When VBO₄ [P2/c, monoclinic] is calculated with r2SCAN+U, the ΔHf is -2.4 eV/atom.
We ran r²SCAN on La₄Ni₂InGe₄ [C2/m, monoclinic] and found that its ρλ figure of merit along the worst transport axis is 55.4 ×10⁻¹⁶ Ω m².
We ran r2SCAN+U+rVV10 on Mn₂ZrF₈·6H₂O [C2/c, monoclinic] and found that its exfoliation energy is 43.9 meV/Å^2, its E_exfoliation is 68 meV atom⁻¹, its exfoliation energy without layer relaxation is 55.3 meV/Å^2 and its monolayer ionization potential is 5.39 eV.
When a vacancy on the La sublattice (V_La) in BaLa₂ZnO₅ [I4/mcm, tetragonal] is calculated with HSE06, the transition level ε(0/+1) measured from the VBM is 0.66 eV, the transition level ε(0/+1) measured down from the CBM is 3.99 eV, the transition level ε(-3/0) measured from the VBM is 1.02 eV and the transition level ε(-3/0) measured down from the CBM is 3.63 eV.
We ran r2SCAN shifted to the HSE06 gap on Cs₄UO₂(CO₃)₃ [C2/c, monoclinic] and found that its n at 589 nm along the indicatrix axis 45° from the crystallographic c axis is 1.61, its refractive index n along [010] at λ = 589 nm is 1.69 and its refractive index at 589 nm in a direction 42° from the a axis is 1.70.
We ran r²SCAN on FeCoSi2 [P21] and found that its total magnetic moment per atom is 0.3 μ_B/atom.
When C7H13FeNO9 [P-1] is calculated with r2SCAN+U+rVV10, the B/G is 2.11, the compressional wave velocity is 4.67 km/s, the shear-wave speed cs is 2.52 km/s, the mean sound speed is 2.81 km/s, the Debye temperature is 409 K and the minimum lattice contribution to the thermal conductivity is 1.3 W/mK.
When P-Cu₂MoS₄ is calculated with r2SCAN with spin–orbit coupling (remark: The undoped crystal's own electrons and holes change the coefficient by 10 μV/K or more up to 10¹⁸ per cm³ at 900 K, and the second set's often at heavier doping and lower temperature too. Those values hang on the gap, and on giving electrons and holes the same relaxation time. r2SCAN usually makes a gap too narrow. HSE06 gives these bands a gap of 1.82 eV), the undoped a-axis Seebeck coefficient at 600 K is 266 uV/K, the undoped a-axis Seebeck coefficient at 900 K is 253 uV/K, the undoped c-axis Seebeck coefficient at 600 K is -137 uV/K and the undoped c-axis Seebeck coefficient at 900 K is -98 uV/K.
We ran PBEsol+DMFT on RuB [P6₃/mmc, hexagonal] and found that its maximum dynamically screened moment of a d shell in the paramagnetic state is 0.000 μ_B, its instantaneous d-shell moment (maximum over sites) is 1.505 μ_B and its quasiparticle mass enhancement factor m*/mb is 1.143.
When K2PmSmS4 [P2/m] is calculated with r2SCAN+rVV10, the conduction-band density-of-states effective mass is 1.2 m₀, the CB effective density of states at 300 K is 3.4e+19 cm^-3, the energy offset of the second conduction band from the first is 0.01 eV, the hole mass is 0.90 m₀, the valence-band density-of-states effective mass is 1.7 m₀ and the NV (300 K) is 5.5e+19 cm^-3.
When Pt₅P₂ [C2/c, monoclinic] is calculated with r²SCAN, the Fermi-level density of states g(EF) in the presence of SOC is 0.38 per eV per atom and the cohesive energy Ec including the spin-orbit interaction is 5.06 eV/atom.
We ran r2SCAN+U on K₂NaFeO₃ (101) [Cmme, orthorhombic] (KFe-terminated, with 2 O beneath) and found that its Fe magnetic moment (topmost sites, within atomic spheres) is 3.51 μ_B.
We ran r²SCAN on CdBi2O [Pmna] and found that its density is 9.28 g/cm3, its energy above the convex hull of competing phases is 38 meV atom⁻¹, its cohesive energy per atom is 2.71 eV/atom and its electronic density of states at the Fermi level N(EF) is 0.06 per eV per atom.
When CaMgAg₅ [I-4m2, tetragonal] is calculated with r²SCAN, the shear elastic modulus is 23.6 GPa, the Young's modulus is 63.8 GPa, the Poisson's ratio ν is 0.35, the density is 7.24 g/cm3, the bulk modulus of elasticity is 71.6 GPa and the Ranganathan–Ostoja-Starzewski anisotropy index is 0.67.
We ran HSE06 on SrLa₃Cu₂O₈ [Amm2, orthorhombic] and found that its calculated direct band gap is 0.85 eV.
We ran HSE06 on PbInCrF6 [P-31c] and found that its calculated bandgap is 3.1 eV.